{"compound": "monoclinic Au8GeSb4SiSn2", "space_group": "C2/m", "method": "HISS", "volume of the conventional unit cell [Å³]": 693.7, "number of atoms in the cell": 32}